DFT results

At the DFT (r2SCAN) level, the (100) surface of LiCu2Si (space group Fm-3m) (ending in 2 Cu over LiSi and, on the other side, ending in LiSi over 2 Cu) shows an average surface energy of the two slab faces of 1.45 J m-2 and a mean tensile surface stress averaged over in-plane directions of 1.5 N/m.